crystalline Mo3NbN4 on an a-Al2O3 substrate, interfacial oxygen 4.5 nm⁻² / r²SCAN (remark: a learned potential made the glass; this method failed its lab check) / effective work function 5.085 eV
Co3Ga on an a-HfO2 substrate / r²SCAN (remark: a learned potential made the glass; this method failed a lab check: effective work function on HfO₂) / effective work function 4.067 eV
crystalline HfTaN2 on an a-ZrO2 substrate, interfacial oxygen 4.5 nm⁻² / r²SCAN (remark: a learned potential made the glass; this method failed its lab check) / effective work function 4.013 eV
Ir3Ta on amorphous HfO2 / r²SCAN (remark: a learned potential made the glass; this method failed a lab check: effective work function on HfO₂) / effective work function 4.39 eV